First-principles data

YSi2(101) [I41/amd] contact to CaWO4(101) [I41/a]; r2SCAN+rVV10 with HSE06 band edges (remark: this method failed a lab check: a barrier's change between two metals on one substrate); ΦBn 0.86 eV; ΦBp 4.72 eV
zinc-blende ZnS [F-43m]; r²SCAN; total energy with respect to the P63mc structure -0.57 meV per atom